Crystal; Symmetry; System; Functional; Total magnetic moment per atom [Bohr magnetons per atom]
MoTeS₄; P2/m; (100) biaxial strain, ε = +2%; DFT (LDA); 0.19